DFT results

formula & space group & method & result \\
\hline
GaYZn & Immm, orthorhombic & DFT-r2SCAN & ρλ along the worst axis 17.9 ×10⁻¹⁶ Ω m² \\
Ca$_5$Sr$_4$ & I4/mmm, tetragonal & DFT-r2SCAN & ρλ along the worst axis 23.1 ×10⁻¹⁶ Ω m²; spin polarization P of the electric current -4 % \\
B$_5$CuNi$_{12}$ & Immm, orthorhombic & DFT-r2SCAN & ρλ along the worst axis 20.8 ×10⁻¹⁶ Ω m² \\
La2ZnIn3 & Fmmm & DFT-r2SCAN & ρλ along the worst axis 26.6 ×10⁻¹⁶ Ω m² \\
NiCu2Zn6 & P-3m1 & DFT-r2SCAN & ρλ along the worst axis 11.6 ×10⁻¹⁶ Ω m² \\
CuHf$_2$N & Cmcm, orthorhombic & DFT-r2SCAN & ρλ along the worst axis 37.0 ×10⁻¹⁶ Ω m² \\
YCu4Si2 & Cmmm & DFT-r2SCAN & ρλ along the worst axis 13.3 ×10⁻¹⁶ Ω m² \\
MoPd2Zn & P4/mmm & DFT-r2SCAN & ρλ along the worst axis 24.8 ×10⁻¹⁶ Ω m² \\
CaLaY & P4/nmm, tetragonal & DFT-r2SCAN & ρλ along the worst axis 47.3 ×10⁻¹⁶ Ω m² \\
Pt$_5$RuTi$_2$ & Pbam, orthorhombic & DFT-r2SCAN & ρλ along the worst axis 15.7 ×10⁻¹⁶ Ω m² \\
C$_3$S$_3$Sc$_4$Zr$_2$ & C2/c, monoclinic & DFT-r2SCAN & ρλ along the worst axis 371 ×10⁻¹⁶ Ω m² \\
HfReSi & P$\bar{6}$2m, hexagonal & DFT-r2SCAN & ρλ along the worst axis 61.3 ×10⁻¹⁶ Ω m² \\
AsCa$_2$NNi & P4/mmm, tetragonal & DFT-r2SCAN & ρλ along the worst axis 87.2 ×10⁻¹⁶ Ω m²; spin polarization P of the electric current -2 % \\
CGaTa$_2$ & R3m, rhombohedral & DFT-r2SCAN & ρλ along the worst axis 45.2 ×10⁻¹⁶ Ω m² \\
Ca$_3$Ga$_9$Rh$_2$ & Immm, orthorhombic & DFT-r2SCAN & ρλ along the worst axis 30.2 ×10⁻¹⁶ Ω m² \\
CeHg$_4$LaMg$_2$ & R$\bar{3}$m, rhombohedral & DFT-r2SCAN & ρλ along the worst axis 15.9 ×10⁻¹⁶ Ω m² \\
IrRh$_4$Y$_5$ & P4/mmm, tetragonal & DFT-r2SCAN & ρλ along the worst axis 22.0 ×10⁻¹⁶ Ω m²; spin polarization P of the electric current -1 % \\
Os$_2$U$_2$Zn & Immm, orthorhombic & DFT-r2SCAN & ρλ along the worst axis 14.7 ×10⁻¹⁶ Ω m²; spin polarization P of the electric current -9 % \\
CuIr$_4$La$_2$P$_3$ & P$\bar{4}$m2, tetragonal & DFT-r2SCAN & ρλ along the worst axis 62.5 ×10⁻¹⁶ Ω m² \\
YPd5Ga2 & I4/mmm & DFT-r2SCAN & ρλ along the worst axis 37.5 ×10⁻¹⁶ Ω m² \\
AsHfNi & Pnma, orthorhombic & DFT-r2SCAN & ρλ along the worst axis 26.4 ×10⁻¹⁶ Ω m² \\
Mg2Pd3Ag & Cmmm & DFT-r2SCAN & ρλ along the worst axis 15.5 ×10⁻¹⁶ Ω m² \\
MgPt$_3$Sn$_5$ & C2/c, monoclinic & DFT-r2SCAN & ρλ along the worst axis 20.9 ×10⁻¹⁶ Ω m² \\
TaZn & Cmme, orthorhombic & DFT-r2SCAN & ρλ along the worst axis 28.1 ×10⁻¹⁶ Ω m² \\